Simulation summary

formula; symmetry; method; volume per atom [Å³/atom]
MgY3O; Pm-3m, no. 221; r²SCAN; 22.6